DFT results

We ran GGA-PBEsol on copper zinc gallium telluride (Cu<sub>2</sub>ZnGaTe<sub>4</sub>) (space group Aem2) and found that its cell volume V is 842.8 Å³ and its number of formula units Z is 4.

When TcSn<sub>15</sub>Ge<sub>31</sub>Si<sub>16</sub>O (space group P1) is calculated with HSEsol, the unit-cell volume is 1509 Å³ and the number of atoms in the cell is 64.

When intermetallic Ag<sub>2</sub>CuRu<sub>2</sub> (space group I4/mmm) is calculated with HISS, the cell volume (Z = 2) is 147.4 Å³.

We ran r²SCAN on molybdenum gold aluminum carbide (Mo<sub>2</sub>Au<sub>6</sub>AlC) (space group Pmm2) and found that its unit cell volume is 315.6 Å³ and its number of atoms in the cell is 20.

We ran BEEF-vdW on MoAgPt (space group Cmmm) and found that its volume of the unit cell is 197.5 Å³ and its number of formula units Z is 4.

When intermetallic NaPdHg (space group Imma) is calculated with r²SCAN, the unit cell volume (Z = 4) is 247.7 Å³.

We ran r2SCAN+rVV10 on F (space group I4/m) and found that its cell volume (16 atoms) is 236.1 Å³.

We ran AM05 on alpha-CuN<sub>3</sub> (remark: it relaxed far from the starting structure) and found that its cell volume is 1573 Å³ and its number of formula units Z is 8.

We ran r²SCAN on intermetallic SrGaSn<sub>5</sub> (space group Cmc2<sub>1</sub>) and found that its volume of the unit cell is 1692 Å³ and its number of atoms in the cell is 56.

When cesium silver bismuth bromide (Cs<sub>2</sub>AgBiBr<sub>6</sub>) (space group Fm-3m) is calculated with revPBE, the cell volume V (Z = 4) is 1613 Å³.

We ran r2SCAN+rVV10 on tungsten sulfide (WS<sub>3</sub>) (space group P2<sub>1</sub>/m) and found that its volume of the unit cell is 157.4 Å³ and its number of atoms in the cell is 8.

When CoCuSb (space group P4/nmm) is calculated with r²SCAN, the cell volume is 93.60 Å³ and the number of formula units Z is 2.

We ran GGA-PBEsol on Ruddlesden-Popper Ba2ZrO4 (space group I4/mmm) and found that its unit cell volume is 233.4 Å³, its number of atoms in the cell is 14 and its volume per atom is 16.67 Å³.

We ran GGA-PBE on copper nickel oxide (CuNi<sub>2</sub>O<sub>3</sub>) (space group I4/mmm) and found that its cell volume (Z = 2) is 113.3 Å³.

When BaGeAs<sub>2</sub> (space group I-42d) is calculated with r2SCAN+rVV10, the cell volume is 446.9 Å³ and the number of atoms in the cell is 16.

We ran PET-OMat-S (machine-learned potential) on silver copper hafnium selenide (AgCuHfSe<sub>3</sub>) (space group Cmcm) and found that its unit cell volume is 508.8 Å³ and its number of formula units Z is 4.

We ran r²SCAN on gadolinium rhenium manganese hydride (GdReMnH<sub>7</sub>) (space group R3m) and found that its unit cell volume (hexagonal axes, 30 atoms) is 271.8 Å³.

When intermetallic Tl<sub>4</sub>PbBi<sub>3</sub> (space group Im-3m) is calculated with r²SCAN, the volume of the conventional unit cell is 494.1 Å³, the number of formula units Z is 2 and the volume per atom is 30.88 Å³.

When SrRu<sub>2</sub>SiGe (space group I4mm) is calculated with PET-OMat-S (machine-learned potential), the unit cell volume (Z = 2) is 191.0 Å³ and the volume per atom is 19.10 Å³.

We ran r2SCAN+rVV10 on cubic CsSrBr3 (space group Pm-3m) and found that its unit cell volume (5 atoms) is 206.5 Å³.

We ran r2SCAN+U on Rh11VO18 (space group P3) and found that its volume of the conventional unit cell is 316.2 Å³ and its number of atoms in the cell is 30.

When PdNi2 (space group P-3m1) is calculated with GGA-PBEsol, the unit-cell volume is 35.99 Å³, the number of atoms in the cell is 3 and the volume per atom is 12.00 Å³.

When H (space group I4/mmm) is calculated with HSE06+D3 (remark: doubtful: two programs disagree under rVV10), the unit cell volume is 42.20 Å³ and the number of atoms in the cell is 4.

When MgCuAs (space group P63mc) is calculated with r²SCAN, the unit cell volume is 97.95 Å³ and the number of formula units Z is 2.